According to r2SCAN+rVV10, BaB2Se4 (Cc) (temperature: 600 K) has a frequency ω at which the normalized cumulative κ_L of 100 nm grains reaches 50% of 39 1/cm and a frequency ω at which the normalized cumulative κ_L of 100 nm grains reaches 90% of 215 1/cm.